A (101) slab of Th2Al3Si4 [Cmce, no. 64] was studied in RPBE (remark: on (101), next to Si and Th), where its DFT-RPBE N2 dissociation barrier relative to the adsorbed molecule equals 0.33 eV and its RPBE energy of N2 fragments coadsorbed on neighboring sites equals -1.70 eV.